First-principles data

lead tin telluride (PbSnTe2) (R3m, #160), tellurium antisite on the lead site, in the growth limit that most favours this defect / r2SCAN+rVV10 with HSE06 band edges (remark: further charges may be stable) / ΔEf(q = 0) with the Fermi energy at the VBM 0.08 eV
strontium orthogermanate (Fddd, #70), chlorine atom occupying an oxygen lattice site, in the growth limit that most favours this defect / r2SCAN with HSE06 band edges / ΔEf(q = +1) with the Fermi energy at the VBM -0.93 eV / ΔEf(q = 0) with the Fermi energy at the VBM 3.25 eV / ΔEf(q = -1) with the Fermi energy at the VBM 7.14 eV